With r²SCAN+rVV10, we obtain for Fm-3m Au(111) on P63/mmc MnTe(10-10), fit 2 (remark: this method failed a lab check: work of separation) a W_sep of 0.955 J/m2. With r²SCAN+rVV10, we obtain for the SrCaSi(100) [Pnma]/Bi2Te3(0001) [R-3m] interface a W_sep of 0.86 J/m2 and a smallest cross-interface atomic separation of 2.60 Å. Calculations on P-3m1 Ta2C(0001) on P-3m1 Sb2Te(0001) with r²SCAN+rVV10 yield a W_sep of 2.24 J/m2, a smallest cross-interface atomic separation of 2.73 Å and a Φ(Ta2C) − Φ(Sb2Te) of 0.65 eV. Calculations on the InSb(100) [F-43m]/ZrO2(11-1) [P2_1/c] interface with r²SCAN+rVV10 yield a W_sep of 0.52 J/m2, a smallest cross-interface atomic separation of 2.25 Å and a dipole potential step across the interface of 0.54 eV. With r²SCAN+rVV10, we obtain for the As2Te3(001) [C2/m]/ZrO2(111) [Fm-3m] interface a W_sep of 0.352 J/m2, a smallest cross-interface atomic separation of 1.83 Å and a dipole potential step across the interface of 0.208 eV. Calculations on the BaSb2O6(10-12) [P-31m]/Ba4Sb2O(001) [I4/mmm] interface with r²SCAN+rVV10 yield a W_sep of 1.56 J/m2, a smallest cross-interface atomic separation of 2.51 Å and a dipole potential step across the interface of 1.53 eV. Calculations on the ThIr5(0001) [P6/mmm]/AlSb(111)B [F-43m] interface with r²SCAN+rVV10 (remark: this method failed a lab check: work of separation) yield a W_sep of 3.62 J/m2. With r²SCAN+rVV10, we obtain for a Rh(111)/BaO-terminated BaSnO3(001) stack (remark: this method failed a lab check: a work of adhesion's change between two substrates) a W_sep of 0.89 J/m2, a work of adhesion (capped at twice the metal surface energy) of 0.89 J/m2 and an angle of contact of 132 degrees. With r²SCAN+rVV10, we obtain for the Nb3Te4(10-10) [P6_3/m]/TiAlN2(001) [P4/mmm] [rock salt (100)] interface a W_sep of 1.60 J/m2, a smallest cross-interface atomic separation of 2.28 Å and a Φ(Nb3Te4) − Φ(TiAlN2) of 1.88 eV. With r²SCAN+rVV10, we obtain for Pm-3m CsCl(110) on Pnma GeS(001) a W_sep of 0.218 J/m2, a smallest cross-interface atomic separation of 3.06 Å and a dipole potential step across the interface of -0.759 eV. With r²SCAN+rVV10, we obtain for the In(001) [I4/mmm]/Pd2Si(0001) [P-62m] interface, lattice match 4 a W_sep of 2.12 J/m2, a smallest cross-interface atomic separation of 2.63 Å and a Φ(In) − Φ(Pd2Si) of -0.581 eV. Calculations on Pmn21 AgCu2PS4(110) on P3121 BaZnO2(0001) with r²SCAN+rVV10 yield a W_sep of 0.91 J/m2, a smallest cross-interface atomic separation of 1.92 Å and a dipole potential step across the interface of 2.12 eV. Calculations on the TaMoN(001) [P4/nmm]/MgTe2O5(110) [Pbcn] interface with r²SCAN+rVV10 (remark: this method failed a lab check: work of separation) yield a W_sep of 1.34 J/m2. Calculations on P6222 NbSi2(10-10) on P42/mnm MnF2(100) with r²SCAN+rVV10 (remark: this method failed a lab check: work of separation) yield a W_sep of 1.20 J/m2. With r²SCAN+rVV10, we obtain for the K2Se(111) [Fm-3m]/BaTe3(101) [P-42_1m] interface a W_sep of 0.363 J/m2, a smallest cross-interface atomic separation of 2.74 Å and a dipole potential step across the interface of -1.96 eV. With r²SCAN+rVV10, we obtain for Pm-3m TiRu(100) on P42/mnm FeF2(110) (remark: this method failed a lab check: work of separation) a W_sep of 2.48 J/m2.